Computed values

When EuMoO4 (I41/a) (at 300 K) is calculated with r2SCAN, the frequency at 50% cumulative lattice thermal conductivity is 56 1/cm and the frequency at 90% cumulative lattice thermal conductivity is 221 1/cm.
When ordered Na₀.₅Li₁.₅Si₃ (Pnma) (600 K) is calculated with r2SCAN, the frequency at 50% cumulative lattice thermal conductivity is 72 1/cm and the frequency at 90% cumulative lattice thermal conductivity is 164 1/cm.